Calculated properties

- Cs2Rb2HgSb2 (space group R-3m), 121Sb Mössbauer spectrum: r²SCAN+rVV10 Sb isomer shift δ (vs. InSb) 0.39 mm/s, Sb quadrupole coupling constant -9.75 mm/s, V_zz(Sb) 22.2 ×10²¹ V/m², η_Q(Sb) 0.00
- monoclinic KCdSbSe₃ (space group P2₁/m, #11), Mössbauer signal from 121Sb nuclei: r²SCAN+rVV10 Sb isomer shift δ (vs. InSb) -7.09 mm/s, Sb quadrupole coupling constant 6.82 mm/s, V_zz(Sb) -15.6 ×10²¹ V/m², η_Q(Sb) 0.01
- MgPaSbO6 (space group P-31c), 121Sb Mössbauer spectrum: r²SCAN Sb isomer shift δ (vs. InSb) 8.30 mm/s, Sb quadrupole coupling constant -0.84 mm/s, V_zz(Sb) 1.91 ×10²¹ V/m², η_Q(Sb) 0.00
- tetragonal LaPd₂BiSb (space group P4/nmm, #129), Mössbauer signal from 121Sb nuclei: r²SCAN Sb isomer shift δ (vs. InSb) 1.94 mm/s, Sb quadrupole coupling constant -0.22 mm/s, V_zz(Sb) 0.50 ×10²¹ V/m², η_Q(Sb) 0.00
- orthorhombic La₃SbS₆ (space group Cmc2₁, #36), Mössbauer signal from 121Sb nuclei: r²SCAN+rVV10 Sb isomer shift δ (vs. InSb) -6.66 mm/s, Sb quadrupole coupling constant 4.97 mm/s, V_zz(Sb) -11.3 ×10²¹ V/m², η_Q(Sb) 0.57
- hexagonal Pt₂SbTe₂ (space group P6₃/mmc, #194), Mössbauer signal from 121Sb nuclei: r²SCAN+rVV10 Sb isomer shift δ (vs. InSb) 0.18 mm/s, Sb quadrupole coupling constant -4.69 mm/s, V_zz(Sb) 10.7 ×10²¹ V/m², η_Q(Sb) 0.00
- Sr4SbPO (space group I4mm), 121Sb Mössbauer spectrum: r²SCAN+rVV10 Sb isomer shift δ (vs. InSb) 1.67 mm/s, Sb quadrupole coupling constant 1.54 mm/s, V_zz(Sb) -3.51 ×10²¹ V/m², η_Q(Sb) 0.00
- SrNi2BiSb (space group P21/m), 121Sb Mössbauer spectrum: r²SCAN Sb isomer shift δ (vs. InSb) 1.84 mm/s, Sb quadrupole coupling constant -1.09 mm/s, V_zz(Sb) 2.49 ×10²¹ V/m², η_Q(Sb) 0.90